Simulation summary

compound & symmetry & case & method & remark & result \\
\hline
Zr2SnSiTe2 & P-4m2 & - & DFT-r2SCAN & - & L* 75; color coordinate a* -2; CIELAB b* 1; CIELAB chroma C* 2 \\
Ga$_{3}$Ni$_{2}$Co & P4/mmm & - & AM05 & - & density of states N(E) averaged over approximately E$_{F}$ ± 0.2 eV 0.557 states/eV per atom; G$_{VRH}$ 56.36 GPa; Young's modulus (Voigt–Reuss–Hill average) 153.5 GPa; c$_{11}$ 219.2 GPa; c$_{12}$ 167.1 GPa; c$_{13}$ 172.4 GPa \\
Bi$_{2}$AuAgSr$_{2}$ & P$\bar{6}$m2 & - & r2SCAN+rVV10 & - & minimum silver–bismuth bond distance d$_{min}$ 2.80 angstrom; minimum gold–bismuth bond distance d$_{min}$ 2.80 angstrom; minimum strontium–bismuth bond distance d$_{min}$ 3.53 angstrom \\
GeSbTe3 & R3m & - & r2SCAN+rVV10 & - & density of states at the Fermi level with spin-orbit coupling 0.53 per eV per atom \\
C$_{11}$H$_{20}$AuClN$_{4}$O & P$\bar{1}$ & - & r2SCAN+rVV10 & - & mean N Bader volume 10.7 Å3; mean H Bader volume 5.9 Å3; mean Au Bader volume 29.3 Å3; mean C Bader volume 9.5 Å3; mean O Bader volume 16.8 Å3; mean Cl Bader volume 34.6 Å3 \\
C12H8Cl2N2O4S & P-1 & - & r2SCAN+rVV10 & - & electron effective mass along a direction 2° from [100] 6.7 m_0 \\
Pt$_{3}$CaO$_{6}$ & Cmmm & at 600 K & DFT-r2SCAN & - & intragrain lattice thermal conductivity along a for a grain size of 100 nm 10 W m⁻¹ K⁻¹; lattice thermal conductivity along the b axis within a single 100 nm grain 8.3 W m⁻¹ K⁻¹; lattice thermal conductivity κ$_{L}$ of an individual 100 nm crystallite along the c axis 14 W m⁻¹ K⁻¹ \\
ScCuTe$_{2}$ & R3m & electron transport & r2SCAN with spin–orbit coupling & The undoped crystal's own electrons and holes change the coefficient by 10 μV/K or more up to 10²⁰ per cm³ at 300 K, up to 10²⁰ at 600 K and up to 10²¹ at 900 K, and the second set's often at heavier doping and lower temperature too. Those values hang on the overlap, and on giving electrons and holes the same relaxation time. r2SCAN can close a real gap. HSE06 gives these bands a gap of 0.40 eV & Seebeck coefficient at 900 K and a carrier concentration of 1e+18 cm⁻³ -7 μV/K; Seebeck coefficient at 900 K and a carrier concentration of 1e+19 cm⁻³ -14 μV/K; Seebeck coefficient at 900 K and a carrier concentration of 1e+20 cm⁻³ -76 μV/K; Seebeck coefficient at 900 K and a carrier concentration of 1e+21 cm⁻³ -139 μV/K \\
LuKP$_{2}$S$_{6}$ & P$\bar{1}$ & - & DFT-r2SCAN & - & K 3p orbital occupancy per atom 6.0; occupied K 3p band centre relative to the VBM -12.53 eV; Lu 5d orbital occupancy per atom 1.7; Lu 4f orbital occupancy per atom 14; occupied Lu 4f band centre relative to the VBM -4.15 eV; P 3p orbital occupancy per atom 2.9 \\
Mo$_{6}$W$_{3}$V$_{2}$Ta & Cmmm & - & DFT-r2SCAN & - & abs. cross section per particle volume (small sphere in water, 400–700 nm) 10 μm²/μm³; abs. cross section per particle volume (small sphere in water, 700–1350 nm) 3.8 μm²/μm³ \\
Ta$_{2}$TiZr & F$\bar{4}$3m & - & DFT-r2SCAN & - & Zr 4d orbital occupancy per atom 3.2; occupied Zr 4d band centre relative to E$_{F}$ -1.65 eV; Ti 3d orbital occupancy per atom 2.8; occupied Ti 3d band centre relative to E$_{F}$ -1.25 eV; Ta 5d orbital occupancy per atom 4.1; occupied Ta 5d band centre relative to E$_{F}$ -1.52 eV \\
Pd9PtSb2 & P4/mmm & - & DFT-r2SCAN & - & Sb 5p orbital occupancy per atom 3.0; occupied Sb 5p band centre relative to E$_{F}$ -4.83 eV \\
ZrOSe & P2$_{1}$3 & - & DFT-r2SCAN & - & ρ 6.19 g/cm3; E$_{hull}$ (compound itself excluded from the hull) 34 meV atom⁻¹; atomization energy per atom 6.31 eV per atom \\
1T-NbTe2 & P-3m1 & (0001) surface, ending in Te over Nb & r2SCAN+rVV10 & - & surface energy γ 0.20 J m⁻² \\
HfSi$_{2}$C$_{3}$ & P3m1 & - & HISS & - & calculated electronic band gap 1.90 eV \\
SnCo$_{2}$Sc & P4/mmm & element: Sn & r2SCAN, initial state alone & - & average tin 3d5/2 XPS binding energy (initial-state estimate) 484.45 eV; site-to-site spread (max − min) of Sn 3d5/2 binding energies in the initial-state approximation 0.09 eV \\
La6RhZn & I4/mmm & - & DFT-r2SCAN & - & bulk resistivity times mean free path along the axis where the product is largest 131 ×10⁻¹⁶ Ω m² \\
BaCuZn & P-6m2 & - & DFT-r2SCAN & - & elastic stiffness C11 52.7 GPa; elastic stiffness C12 40.5 GPa; elastic stiffness C13 25.8 GPa; elastic stiffness C33 43.3 GPa; elastic stiffness C44 8.8 GPa \\
Sn$_{2}$TlBr$_{5}$ & I4/mcm & (102) facet, terminated by Sn over Br & r2SCAN+rVV10 & - & surface energy γ 0.21 J m⁻² \\
MgGeO$_{2}$ & P6$_{3}$mc & - & r2SCAN+rVV10 & - & enthalpy of formation -1.73 eV per atom \\
InAg$_{2}$La$_{8}$ & C2/m & - & DFT-r2SCAN & - & N_5d(E$_{F}$) of La in states/(eV·La atom) 1.11; N_4f(E$_{F}$) of La in states/(eV·La atom) 0.12; N_4d(E$_{F}$) of Ag in states/(eV·Ag atom) 0.077; N_5s(E$_{F}$) of In in states/(eV·In atom) 0.050; N_5p(E$_{F}$) of In in states/(eV·In atom) 0.52 \\
ZrKCsSe$_{3}$ & C2/c & - & DFT-HSE06 & - & calculated minimum direct energy gap 2.56 eV; bandgap calculated with spin–orbit coupling (SOC) 2.39 eV \\
BaBi$_{2}$Nb$_{2}$O$_{9}$ (barium bismuth niobate) & Cmc2$_{1}$ & - & DFT-r2SCAN & - & calculated SOC-corrected minimum direct gap 2.71 eV \\
Pb3Hf2O10 & P21/c & - & DFT-HSE06 & - & calculated minimum direct energy gap 1.11 eV; bandgap calculated with spin–orbit coupling (SOC) 1.13 eV \\
BaAs2P & C2/m & - & r2SCAN with spin–orbit coupling & - & spin-splitting energy ΔE (VB) 0.00 meV; valence-band spin-splitting coefficient α 0.00 eV Å; energy separation of the spin-split conduction bands 0.00 meV; conduction band spin splitting parameter α$_{c}$ 0.00 eV Å \\
α-BiSeO$_{3}$Cl & - & - & DFT-r2SCAN & - & enthalpy of formation -1.10 eV per atom \\
Na$_{2}$KCsSe$_{2}$ & P4mm & - & r2SCAN+rVV10 & - & ab-plane hole mass 1.5 m_0; effective hole mass along the crystallographic c axis 5.2 m_0 \\
Ga$_{2}$CuRuLa & P4/nmm & - & DFT-r2SCAN & - & La 5d orbital occupancy per atom 2.1; occupied La 5d band centre relative to E$_{F}$ -2.45 eV; La 4f orbital occupancy per atom 0.2; occupied La 4f band centre relative to E$_{F}$ -1.44 eV; Ru 4d orbital occupancy per atom 7.4; occupied Ru 4d band centre relative to E$_{F}$ -1.73 eV \\
Ti6Sb2P & P-62m & - & DFT-r2SCAN & - & Im ε$_{inter}$ at ħω = 0.5 eV 56; Im ε$_{inter}$ at ħω = 0.75 eV 37; Im ε$_{inter}$ at ħω = 1 eV 35; Im ε$_{inter}$ at ħω = 1.25 eV 38; Im ε$_{inter}$ at ħω = 1.5 eV 39; Im ε$_{inter}$ at ħω = 2 eV 17 \\
Mn$_{3}$PSe$_{8}$ & R$\bar{3}$m & - & r2SCAN+rVV10 & - & Mn 3d orbital occupancy per atom 5.4; occupied Mn 3d band centre relative to the VBM -3.45 eV; P 3p orbital occupancy per atom 2.9; Se 4p orbital occupancy per atom 4.4; occupied Se 4p band centre relative to the VBM -3.13 eV \\
Sc2SbS & Pnma & (102) surface & r2SCAN+rVV10 & - & surface energy γ 1.12 J m⁻² \\
BaSi4O9 & P321 & interstitial Ba & r2SCAN with HSE06 band edges & further charges may be stable & E(+1/0) - E$_{VBM}$ 6.14 eV; E$_{CBM}$ - E(+1/0) 0.31 eV \\